{"formula": "Ta-W-Nb compound Ta2WNb3", "sg": "Amm2, orthorhombic", "xc": "rVV10", "remark": "doubtful: it includes the strain energy of another functional's geometry", "formation energy [eV/atom]": 0.00}
{"formula": "rubidium chromium fluoride (RbCrF5)", "sg": "Pmc2_1, orthorhombic", "xc": "r²SCAN+U", "formation energy [eV/atom]": -2.88}
{"formula": "Hf18Si11N31", "sg": "P-62m, hexagonal", "xc": "r2SCAN", "formation energy [eV/atom]": -1.48}
{"formula": "silver aluminum indium oxide (Ag2AlInO4)", "sg": "P2/m, monoclinic", "xc": "SevenNet-0 (machine-learned potential)", "formation energy [eV/atom]": -1.48}
{"formula": "sodium iridium thallium hydride (NaIrTl2H6)", "sg": "P-3m1, trigonal", "xc": "r2SCAN", "formation energy [eV/atom]": -0.13}
{"formula": "C7H15NO10Zn", "sg": "P-1, triclinic", "xc": "r²SCAN+rVV10", "formation energy [eV/atom]": -0.84}
{"formula": "magnetite (Fe3O4)", "sg": "Fd-3m, cubic", "xc": "r²SCAN0", "formation energy [eV/atom]": -2.01, "experiment": "formation enthalpy = -1117.1 kJ/mol (magnetite, 298 K)"}
{"formula": "Zr-Au-In compound Zr4AuIn3", "sg": "P4/mmm, tetragonal", "xc": "PBEsol", "formation energy [eV/atom]": -0.44}
{"formula": "Ga4Sb3As", "sg": "I-42m, tetragonal", "xc": "r²SCAN+rVV10", "formation energy [eV/atom]": -0.25}
{"formula": "lanthanum platinum phosphide (La2PtP)", "sg": "R-3m, rhombohedral", "xc": "r²SCAN+rVV10", "formation energy [eV/atom]": -1.41}
{"formula": "Co3Ga16", "sg": "Ccce", "xc": "r2SCAN", "formation energy [eV/atom]": -0.10}
{"formula": "YSc2Se3", "sg": "P-3m1", "xc": "r2SCAN", "formation energy [eV/atom]": -1.86}
{"formula": "magnesium gallium phosphide (MgGa2P2)", "sg": "P6_3/mmc, hexagonal", "xc": "r2SCAN", "formation energy [eV/atom]": -0.48}
{"formula": "potassium zinc arsenide (KZnAs)", "sg": "P4/nmm, tetragonal", "xc": "r2SCAN", "formation energy [eV/atom]": -0.56}
{"formula": "BaIn2SnO6", "sg": "R-3", "xc": "SevenNet-0 (machine-learned potential)", "formation energy [eV/atom]": -1.91}
{"formula": "Li-Pm-Bi compound Li3PmBi2", "sg": "P-3m1, trigonal", "xc": "r2SCAN", "formation energy [eV/atom]": -0.84}
{"formula": "Al5BiAs2Se3", "sg": "Pmm2, orthorhombic", "xc": "MS1", "formation energy [eV/atom]": -0.60}
{"formula": "La-Mg-In compound La3Mg7In4", "sg": "C2/m, monoclinic", "xc": "r2SCAN", "formation energy [eV/atom]": -0.40}
{"formula": "Rb2WBr2I4", "sg": "I4/mmm, tetragonal", "xc": "WC", "remark": "doubtful: it includes the strain energy of another functional's geometry", "formation energy [eV/atom]": -0.95}
{"formula": "BeAl4B2O10", "sg": "Pc, monoclinic", "xc": "r2SCAN", "formation energy [eV/atom]": -3.00}
{"formula": "lanthanum copper zinc boride (LaCu2Zn2B)", "sg": "P4/mmm, tetragonal", "xc": "PBEsol", "formation energy [eV/atom]": -0.11}
{"formula": "manganese niobium oxide (MnNbO3)", "sg": "R-3, rhombohedral", "xc": "LDA", "remark": "doubtful: it includes the strain energy of another functional's geometry", "formation energy [eV/atom]": -2.41}
{"formula": "YAlN2", "sg": "I-42d", "xc": "PBEsol", "formation energy [eV/atom]": -1.46}
{"formula": "Ga2AsSb", "sg": "R3m", "xc": "LAK", "remark": "doubtful: it includes the strain energy of another functional's geometry", "formation energy [eV/atom]": -0.33}
{"formula": "MgCd2ZnGe4N8", "sg": "Pc, monoclinic", "xc": "HSE06+D3", "formation energy [eV/atom]": -0.30}
{"formula": "La-Fe-Al compound LaFe9Al4", "sg": "I4/mcm, tetragonal", "xc": "r2SCAN", "formation energy [eV/atom]": -0.18}
{"formula": "trirutile CoTa2O6", "xc": "r²SCAN+rVV10", "formation energy [eV/atom]": -2.73}
{"formula": "CdAsBr", "sg": "P2_1/m, monoclinic", "xc": "r²SCAN+rVV10", "formation energy [eV/atom]": -0.51}
{"formula": "gallium tantalum oxide (GaTaO4)", "sg": "Pnc2, orthorhombic", "xc": "MACE-MPA-0+D3(BJ) (machine-learned potential)", "formation energy [eV/atom]": -2.63}
{"formula": "NaGe2O2(AsO4)", "sg": "C2/c, monoclinic", "xc": "r2SCAN", "formation energy [eV/atom]": -1.69}
{"formula": "Ti-Fe-Ru-Ga compound TiFeRuGa", "sg": "I-4m2, tetragonal", "xc": "r2SCAN", "formation energy [eV/atom]": -0.43}
{"formula": "potassium nickel hafnium selenide (K2Ni2HfSe4)", "sg": "P-1, triclinic", "xc": "r2SCAN", "formation energy [eV/atom]": -1.09}